First-principles data

r2SCAN+D3(BJ)-ATM gives TiBC (P63/mmc) a formation energy of -0.61 eV per atom.